r2SCAN+rVV10 gives ML Sb2Te3 contacted by Ta(110) (remark: the sheet didn't stay whole) an unrelaxed work of separation W_sep of 3.82 J m-2, a vertical distance between the monolayer and the surface of 2.21 Å, a work function Φ of the contact of 4.90 eV and a vacuum level shift on adding the 2D layer of -0.460 eV.
r2SCAN+rVV10 predicts that ML SnSe contacted by RuO2(110) (remark: the sheet didn't stay whole) has an unrelaxed work of separation W_sep of 1.49 J m-2, a vertical distance between the monolayer and the surface of 1.77 Å, a work function Φ of the contact of 5.45 eV and a vacuum level shift on adding the 2D layer of -0.850 eV.
r2SCAN+rVV10 predicts that monolayer MoS2 on Cu(100) has an unrelaxed work of separation W_sep of 1.091 J m-2, a vertical distance between the monolayer and the surface of 2.243 Å, a work function Φ of the contact of 4.677 eV and a vacuum level shift on adding the 2D layer of 0.109 eV.
r2SCAN+rVV10 predicts that ML SnS2 contacted by Cu(100) (remark: the sheet didn't stay whole) has an unrelaxed work of separation W_sep of 4.20 J m-2, a vertical distance between the monolayer and the surface of 1.68 Å, a work function Φ of the contact of 4.62 eV and a vacuum level shift on adding the 2D layer of 1.19 eV.
r2SCAN+rVV10 gives monolayer SnSe on Cu(110) (remark: the sheet didn't stay whole) an unrelaxed work of separation W_sep of 1.48 J m-2, a vertical distance between the monolayer and the surface of 1.96 Å, a work function Φ of the contact of 4.46 eV and a vacuum level shift on adding the 2D layer of -0.434 eV.
r2SCAN+rVV10 predicts that ML α-In2Se3 (tetrahedral In down) contacted by NbS2 has an unrelaxed work of separation W_sep of 0.277 J m-2, a vertical distance between the monolayer and the surface of 3.29 Å, a work function Φ of the contact of 6.30 eV and a vacuum level shift on adding the 2D layer of 0.381 eV.
r2SCAN+rVV10 gives ML MoSi2N4 contacted by ZrC(100) an unrelaxed work of separation W_sep of 0.400 J m-2, a vertical distance between the monolayer and the surface of 3.33 Å, a work function Φ of the contact of 4.00 eV and a vacuum level shift on adding the 2D layer of -0.351 eV.
r2SCAN+rVV10 gives ML GaS contacted by Cu(100) an unrelaxed work of separation W_sep of 0.698 J m-2, a vertical distance between the monolayer and the surface of 2.29 Å, a work function Φ of the contact of 4.65 eV and a vacuum level shift on adding the 2D layer of -0.510 eV.
r2SCAN+rVV10 predicts that ML SnSe contacted by Os(0001) (remark: the sheet didn't stay whole) has an unrelaxed work of separation W_sep of 2.60 J m-2, a vertical distance between the monolayer and the surface of 2.46 Å, a work function Φ of the contact of 5.42 eV and a vacuum level shift on adding the 2D layer of -1.08 eV.
r2SCAN+rVV10 predicts that ML GaSe contacted by PdBi2 has an unrelaxed work of separation W_sep of 0.270 J m-2, a vertical distance between the monolayer and the surface of 3.643 Å, a work function Φ of the contact of 3.803 eV and a vacuum level shift on adding the 2D layer of 0.048 eV.
r2SCAN+rVV10 predicts that ML MoSi2N4 contacted by AuIn2(111) has an unrelaxed work of separation W_sep of 0.294 J m-2, a vertical distance between the monolayer and the surface of 3.31 Å, a work function Φ of the contact of 4.115 eV and a vacuum level shift on adding the 2D layer of -0.379 eV.
r2SCAN+rVV10 predicts that monolayer α-In2Se3 (tetrahedral In down) on Cr(110) (remark: the sheet didn't stay whole) has an unrelaxed work of separation W_sep of 5.48 J m-2, a vertical distance between the monolayer and the surface of 1.86 Å, a work function Φ of the contact of 5.01 eV and a vacuum level shift on adding the 2D layer of 0.491 eV.
r2SCAN+rVV10 predicts that ML WS2 contacted by Zr(0001) (remark: the sheet didn't stay whole) has an unrelaxed work of separation W_sep of 2.61 J m-2, a vertical distance between the monolayer and the surface of 1.84 Å, a work function Φ of the contact of 4.42 eV and a vacuum level shift on adding the 2D layer of 0.0819 eV.
r2SCAN+rVV10 predicts that ML SnSe2 contacted by AuAl2(111) (remark: the sheet didn't stay whole) has an unrelaxed work of separation W_sep of 1.863 J m-2, a vertical distance between the monolayer and the surface of 1.906 Å and a work function Φ of the contact of 4.439 eV.
r2SCAN+rVV10 gives monolayer WSSe (Se side down) on Td-WTe2 an unrelaxed work of separation W_sep of 0.272 J m-2, a vertical distance between the monolayer and the surface of 3.54 Å, a work function Φ of the contact of 4.49 eV and a vacuum level shift on adding the 2D layer of 0.749 eV.
r2SCAN+rVV10 predicts that ML MoTe2 contacted by Re(0001) has an unrelaxed work of separation W_sep of 1.327 J m-2, a vertical distance between the monolayer and the surface of 2.649 Å, a work function Φ of the contact of 5.177 eV and a vacuum level shift on adding the 2D layer of -0.953 eV.
r2SCAN+rVV10 gives monolayer MoTe2 on Sb(0001) an unrelaxed work of separation W_sep of 0.263 J m-2, a vertical distance between the monolayer and the surface of 3.651 Å, a work function Φ of the contact of 4.137 eV and a vacuum level shift on adding the 2D layer of -0.088 eV.
r2SCAN+rVV10 predicts that ML ZrSe3 contacted by In(101) (remark: the sheet didn't stay whole) has an unrelaxed work of separation W_sep of 1.02 J m-2, a vertical distance between the monolayer and the surface of 2.93 Å, a work function Φ of the contact of 3.94 eV and a vacuum level shift on adding the 2D layer of 1.02 eV.
r2SCAN+rVV10 gives monolayer PtS2 on Sn(100) an unrelaxed work of separation W_sep of 0.467 J m-2, a vertical distance between the monolayer and the surface of 2.978 Å, a work function Φ of the contact of 4.141 eV and a vacuum level shift on adding the 2D layer of 0.850 eV.
r2SCAN+rVV10 gives monolayer ZrS3 on CoSi2(110) an unrelaxed work of separation W_sep of 1.014 J m-2, a vertical distance between the monolayer and the surface of 2.597 Å, a work function Φ of the contact of 5.052 eV and a vacuum level shift on adding the 2D layer of -0.271 eV.
r2SCAN+rVV10 gives ML MoSi2N4 contacted by TiTe2 an unrelaxed work of separation W_sep of 0.278 J m-2, a vertical distance between the monolayer and the surface of 3.543 Å, a work function Φ of the contact of 5.024 eV and a vacuum level shift on adding the 2D layer of -0.162 eV.
r2SCAN+rVV10 predicts that ML WSSe (S side down) contacted by NiSi2(110) has an unrelaxed work of separation W_sep of 0.355 J m-2, a vertical distance between the monolayer and the surface of 3.28 Å, a work function Φ of the contact of 5.03 eV and a vacuum level shift on adding the 2D layer of -0.805 eV.
r2SCAN+rVV10 predicts that ML HfS2 contacted by TaSe2 has an unrelaxed work of separation W_sep of 0.253 J m-2, a vertical distance between the monolayer and the surface of 3.359 Å, a work function Φ of the contact of 5.617 eV and a vacuum level shift on adding the 2D layer of -0.002 eV.
r2SCAN+rVV10 predicts that ML MoTe2 contacted by Mo(100) (remark: the sheet didn't stay whole) has an unrelaxed work of separation W_sep of 2.43 J m-2, a vertical distance between the monolayer and the surface of 2.17 Å, a work function Φ of the contact of 3.93 eV and a vacuum level shift on adding the 2D layer of 0.595 eV.
r2SCAN+rVV10 predicts that ML phosphorene contacted by NbC(100) has an unrelaxed work of separation W_sep of 0.985 J m-2, a vertical distance between the monolayer and the surface of 2.91 Å, a work function Φ of the contact of 3.72 eV and a vacuum level shift on adding the 2D layer of 0.523 eV.
r2SCAN+rVV10 predicts that ML GaSe contacted by TaSe2 has an unrelaxed work of separation W_sep of 0.249 J m-2, a vertical distance between the monolayer and the surface of 3.48 Å, a work function Φ of the contact of 5.61 eV and a vacuum level shift on adding the 2D layer of -0.233 eV.